LiN [Pnma] by r2SCAN meta-GGA -> conventional cell volume 135.0 Å³, number of formula units Z 8
cubic Rb2HfI6 by r2SCAN meta-GGA -> conventional cell volume (36 atoms) 1583 Å³, volume per atom 43.97 Å³
Co3 Ge1 Ir1 Si3 [R3, No. 146] by PET-OMat-S (machine-learned potential) -> conventional cell volume (hexagonal axes) 288.1 Å³, number of atoms in the cell 24
Mo1 Nb1 Zr1 [P3m1, No. 156] by DFT (PBEsol) -> conventional cell volume 53.66 Å³, number of atoms in the cell 3
FePdPt2O6 [Cmmm] by r²SCAN+U -> conventional cell volume 224.4 Å³, number of formula units Z 2
Heusler Co2FeGe by r²SCAN+rVV10 -> conventional cell volume 183.8 Å³, number of atoms in the cell 16, volume per atom 11.49 Å³
K6 Nb1 S16 Ta1 [C2, No. 5] by MACE-MPA-0 (machine-learned potential) -> conventional cell volume 1284 Å³, number of formula units Z 2
Au1 Ni2 Sb2 Sn2 [R-3m, No. 166] by SevenNet-0 (machine-learned potential) -> conventional cell volume (hexagonal axes) 434.2 Å³, number of formula units Z 3, volume per atom 20.68 Å³
Ni3 O12 Rh4 Sr1 [Im-3, No. 204] by r²SCAN+U -> conventional cell volume (40 atoms) 416.0 Å³, volume per atom 10.40 Å³
Ag4 Mg5 Zn1 [P4/mmm, No. 123] by PET-OMat-S (machine-learned potential) -> conventional cell volume 183.9 Å³, number of atoms in the cell 10
Ca1 H1 Na1 O1 [Pm, No. 6] by r2SCAN meta-GGA -> conventional cell volume 1102 Å³, number of formula units Z 20, volume per atom 13.78 Å³
CdSn4Te5 [I4/m] by r²SCAN+rVV10 -> conventional cell volume (20 atoms) 616.2 Å³